Sn2Pb2SSe3 (R3m, no. 160); DFT (PBEsol); wavenumber of the lowest-lying optical phonon at the Brillouin zone centre (negative if imaginary) 35.42 cm-1
Ca3S2Se (P-3m1, no. 164); DFT (PBEsol); wavenumber of the lowest-lying optical phonon at the Brillouin zone centre (negative if imaginary) 111.6 cm-1; mean electronic dielectric constant ε∞ 5.440; average lattice thermal conductivity at 300 K 10.07 W/m-K; κL (⊥ c, 300 K) 10.56 W/m-K; lattice thermal conductivity κL along c at 300 K 9.068 W/m-K; orientation-averaged phonon thermal conductivity at 300 K for isotopically pure material 10.60 W/m-K
In2Al2PAs3 (P3m1), +1.2% biaxial strain in the (10-10) plane; PET-MAD-S 1.6 (machine-learned potential); wavenumber of the lowest-lying optical phonon at the Brillouin zone centre (negative if imaginary) 44.19 cm-1
intermetallic Ta3Nb4 (I4/mmm, no. 139), +0.75% isotropic strain within the (110) plane; r2SCAN meta-GGA; wavenumber of the lowest-lying optical phonon at the Brillouin zone centre (negative if imaginary) 33.40 cm-1
InAl2PAs2 (Cm, no. 8); r2SCAN meta-GGA; wavenumber of the lowest-lying optical phonon at the Brillouin zone centre (negative if imaginary) 76.02 cm-1; average lattice thermal conductivity at 300 K 23.82 W/m-K; orientation-averaged phonon thermal conductivity at 300 K for isotopically pure material 23.86 W/m-K
PdAg (P-6m2); EAM (force field); wavenumber of the lowest-lying optical phonon at the Brillouin zone centre (negative if imaginary) 74.22 cm-1
2H-WSe2, applied [1-100]–[11-20] shear of +4.5%; SevenNet-l3i5+D3(BJ) (machine-learned potential); wavenumber of the lowest-lying optical phonon at the Brillouin zone centre (negative if imaginary) 15.70 cm-1
calcium gold arsenide (CaAuAs) (P-6m2, no. 187); DFT (PBEsol); wavenumber of the lowest-lying optical phonon at the Brillouin zone centre (negative if imaginary) 21.25 cm-1
AgZn2Al (Pmmn); PET-OMAD-S (machine-learned potential); wavenumber of the lowest-lying optical phonon at the Brillouin zone centre (negative if imaginary) 47.67 cm-1
Sr2Mg2SiGe (P4mm, no. 99), -2.25% uniaxial strain parallel to [110]; DFT (PBEsol); wavenumber of the lowest-lying optical phonon at the Brillouin zone centre (negative if imaginary) 94.07 cm-1
CdHgBe4S6 (P3m1); HSE06 hybrid DFT; wavenumber of the lowest-lying optical phonon at the Brillouin zone centre (negative if imaginary) 25.30 cm-1
strontium aluminum tantalum oxide (Sr2AlTaO6) (I4/m, no. 87), in the unit cell of Sr2AlBiO6; PET-MAD-S 1.6 (machine-learned potential) (remark: doubtful); wavenumber of the lowest-lying optical phonon at the Brillouin zone centre (negative if imaginary) 67.75 cm-1